DFT results

Compound & Space group & Theory & Remark & Result \\
\hline
monoclinic K$_{2}$Cr$_{4}$O$_{13}$ & Pc & r2SCAN meta-GGA & - & total spin moment 0.00 μB/formula unit \\
orthorhombic EuGa$_{2}$O$_{4}$ & C222$_{1}$ & r2SCAN+rVV10 & the magnetic order is undecided & magnetic moment 6.91 μB per formula unit \\
monoclinic CrFeCl$_{4}$ & Cm & r2SCAN+rVV10 & another spin order may be lower & magnetic moment 7.94 μB/formula unit \\
RbKFe2Cl8 & C2/m & r2SCAN+U+rVV10 & - & magnetic moment 0.00 μB per formula unit \\
tetragonal Fe$_{4}$Zn & I4/m & r2SCAN meta-GGA & - & total magnetization per formula unit 10.64 μB \\
orthorhombic CsSmSiS$_{4}$ & P2$_{1}$2$_{1}$2$_{1}$ & r2SCAN+rVV10 & 4f moments left out & net magnetic moment 0.00 μB per formula unit \\
orthorhombic Rb$_{2}$GdScO$_{4}$ & Pnnm & r2SCAN+rVV10 & - & net moment 0.00 μB/formula unit \\
MgCu & Pm-3m & r2SCAN+rVV10 & - & total magnetic moment 0.00 μB/formula unit \\